phosphammite (N2H9PO4); r²SCAN+rVV10; second-order elastic constant C46: -1.1 GPa